[DFT-r2SCAN] Sr2CuAuAl4 (space group Amm2): shortest Cu–Al distance = 2.49 Å, shortest Au–Al distance = 2.61 Å, shortest Sr–Cu distance = 3.19 Å, shortest Sr–Au distance = 3.20 Å
[DFT-r2SCAN] La5InAl4 (space group P4/mmm): shortest La–Al distance = 3.30 Å, shortest La–In distance = 3.41 Å
[DFT-r2SCAN] TiCoNiCu (space group Pmmm): shortest Ni–Cu distance = 2.47 Å, shortest Ti–Co distance = 2.47 Å
[r2SCAN+U] Fr2CrH4F10 (space group P21/c): shortest H–F distance = 0.96 Å, shortest Cr–F distance = 1.80 Å, shortest Fr–F distance = 3.16 Å